Simulation summary

ZnAlPS [R3m] | SCAN | volume of the unit cell (hexagonal axes) 238.7 Å³ | number of formula units Z 3
Mg8Si3Ge [#221] | r²SCAN | volume of the unit cell 254.4 Å³ | number of formula units Z 1
ThCuSbO [P4/nmm] | r²SCAN | volume of the unit cell (8 atoms) 150.2 Å³ | volume per atom 18.77 Å³
InScO3 [#194] | r²SCAN | volume of the unit cell (10 atoms) 128.0 Å³ | volume per atom 12.80 Å³
Hf3Nb4Pt [#99] | r²SCAN | volume of the unit cell 151.2 Å³ | number of formula units Z 1 | volume per atom 18.90 Å³
Ca2Ni3F12 [#148] | r²SCAN+U | volume of the unit cell (hexagonal axes, Z = 3) 649.7 Å³
TaW3 [Cmmm] | SevenNet-0 (machine-learned potential) | volume of the unit cell (Z = 2) 133.4 Å³ | volume per atom 16.68 Å³
orthorhombic indium monosulfide | GGA-PBEsol | volume of the unit cell 184.7 Å³ | number of atoms in the cell 8
Mg4Cd2Y3Ag3 [#44] | HSE06 | volume of the unit cell (Z = 2) 528.1 Å³
CH6F6N3P [#166] | r²SCAN+rVV10 | volume of the unit cell (hexagonal axes, 102 atoms) 902.7 Å³
Ce3Pt3Bi4 [I-43d] | r²SCAN+rVV10 | volume of the unit cell 989.2 Å³ | number of formula units Z 4
YCuAl [#63] | r²SCAN | volume of the unit cell 440.9 Å³ | number of formula units Z 8
InRhO3 [Pnma] | GGA-PBEsol | volume of the unit cell 219.2 Å³ | number of atoms in the cell 20
RbNaZnO2 [#15] | GGA-PBEsol | volume of the unit cell 312.0 Å³ | number of formula units Z 4 | volume per atom 15.60 Å³
CaCo2TiO6 [R32] | GGA-PBEsol | volume of the unit cell (hexagonal axes) 279.9 Å³ | number of atoms in the cell 30
Na3H6PO7 [R3] | GGA-PBE | volume of the unit cell (hexagonal axes, 51 atoms) 478.9 Å³
Ti8Pt8Ge4Si3Sb [I-4m2] | r²SCAN | volume of the unit cell 843.8 Å³ | number of atoms in the cell 48 | volume per atom 17.58 Å³
BaSr5O6 [#189] | MACE-MPA-0 (machine-learned potential) | volume of the unit cell (12 atoms) 218.8 Å³
Si19Te8 [#161] | r²SCAN | volume of the unit cell (hexagonal axes, Z = 6) 3520 Å³ | volume per atom 21.73 Å³
3C-BaCrO3 | MACE-MPA-0 (machine-learned potential) (remark: not the ground state) | volume of the unit cell 64.39 Å³ | number of formula units Z 1 | volume per atom 12.88 Å³
Ir3Sn4 [#12] | GGA-PBEsol | volume of the unit cell (Z = 2) 277.5 Å³
Y2Zn2Cd [P4/mbm] | PET-OMAD-S (machine-learned potential) | volume of the unit cell 218.1 Å³ | number of atoms in the cell 10 | volume per atom 21.81 Å³
Ba2F3Cl [#160] | GGA-PBEsol | volume of the unit cell (hexagonal axes, 18 atoms) 422.6 Å³
Rh3Cu5 [#65] | r²SCAN | volume of the unit cell 200.5 Å³ | number of atoms in the cell 16
Hg3SSeTe [#44] | revPBE | volume of the unit cell 296.9 Å³ | number of formula units Z 2 | volume per atom 24.74 Å³
InGa6P7 [R3m] | r²SCAN | volume of the unit cell (hexagonal axes, 42 atoms) 882.3 Å³ | volume per atom 21.01 Å³
calcite-type nickel carbonate | RPBE+U (remark: not the ground state) | volume of the unit cell (hexagonal axes, 30 atoms) 290.4 Å³ | volume per atom 9.680 Å³
Sr2ZnCoO2Se2 [P3m1] | r²SCAN | volume of the unit cell 162.8 Å³ | number of atoms in the cell 8
B2 AlCo [#221] | LDA | volume of the unit cell 21.95 Å³ | number of formula units Z 1
AgCu9 [#123] | r²SCAN | volume of the unit cell 120.6 Å³ | number of atoms in the cell 10 | volume per atom 12.06 Å³
Er(OH)Se [P21/m] | r²SCAN+rVV10 | volume of the unit cell (8 atoms) 141.6 Å³
Ti2Ru3Al [#123] | GGA-PBEsol | volume of the unit cell (Z = 1) 83.06 Å³